First-principles data

monoclinic AlPO4 (space group Cc)
functional: r2SCAN0
volume of the conventional unit cell: 374.4 Å³
number of atoms in the cell: 24

WMoRhPt (space group Pmmm)
functional: LDA
unit cell volume (Z = 1): 57.46 Å³

Ag2Se (space group Cmcm)
functional: r2SCAN
volume of the conventional unit cell (Z = 4): 274.9 Å³

GdNbO4 (space group I41/a)
functional: PBEsol
cell volume V: 300.4 Å³
number of formula units Z: 4

orthorhombic Pd2Pt6Si (space group Immm)
functional: r2SCAN
unit cell volume: 267.8 Å³
number of atoms in the cell: 18

rhombohedral NiFe2TiO6 (space group R3)
functional: r2SCAN+U
cell volume (hexagonal axes, 30 atoms): 304.5 Å³

triclinic V3S5 (space group P1)
functional: r2SCAN
unit cell volume (16 atoms): 272.5 Å³

monoclinic MgNa2SnSSe3 (space group Cm)
functional: BEEF-vdW
unit cell volume (16 atoms): 478.8 Å³
volume per atom: 29.93 Å³

cubic Ta2WMn (space group Fm-3m)
functional: r2SCAN
cell volume: 250.6 Å³
number of atoms in the cell: 16
volume per atom: 15.66 Å³

cubic Fe (space group Fm-3m)
functional: LAK
remark: doubtful
cell volume V: 41.54 Å³
number of atoms in the cell: 4

hcp Re (space group P6_3/mmc)
functional: r2SCAN
cell volume (2 atoms): 29.40 Å³
volume per atom: 14.70 Å³

cubic TiNH (space group F-43m)
functional: r2SCAN
unit-cell volume: 100.9 Å³
number of atoms in the cell: 12

cubic CrSi2 (space group Fm-3m)
functional: WC
cell volume V (12 atoms): 176.6 Å³

tetragonal RhNiCu3Al5 (space group P4mm)
functional: HSE06
unit cell volume: 129.1 Å³
number of atoms in the cell: 10

Ca2ZnIn2 (space group Amm2)
functional: r2SCAN
volume of the unit cell: 257.9 Å³
number of atoms in the cell: 10

tetragonal Sc4Rh (space group I4/m)
functional: r2SCAN+rVV10
unit cell volume (Z = 2): 213.6 Å³

tetragonal MgHfO3 (space group I4/mcm)
functional: PBE
cell volume (20 atoms): 247.9 Å³

cubic NiCu3 (space group Pm-3m)
functional: HSE12s
cell volume V: 46.40 Å³
number of atoms in the cell: 4

cubic Y6Ga2O (space group Fm-3m)
functional: r2SCAN
unit-cell volume: 854.5 Å³
number of formula units Z: 4

tetragonal YRh4Sn6 (space group I-42m)
functional: r2SCAN
cell volume (22 atoms): 465.1 Å³

monoclinic HfZrSeS5 (space group Pm)
functional: r2SCAN
unit cell volume: 351.8 Å³
number of formula units Z: 2

tetragonal KVO2 (space group I-42d)
functional: r2SCAN+U
unit cell volume (Z = 4): 250.6 Å³

orthorhombic Ca2Ni3Ga4 (space group Fmmm)
functional: r2SCAN
cell volume V (Z = 4): 607.0 Å³

LaNbC2 (space group Pnma)
functional: r2SCAN
volume of the conventional unit cell (16 atoms): 252.6 Å³